Simulation summary

r²SCAN predicts that BaGa₂Mg₄ [Cmmm] has a magnetic moment of 0.00 μB/formula unit. r²SCAN+rVV10 gives AsB₂P [Cmmm] a magnetic moment of 0.00 μB/formula unit. r²SCAN predicts that H₄Na₂O₇Te₂ [P1̄] has a magnetic moment of 0.00 μB/formula unit. r²SCAN+rVV10 gives C₁₄H₁₄CoN₂O₈ [P1̄] a magnetic moment of 0.00 μB/formula unit.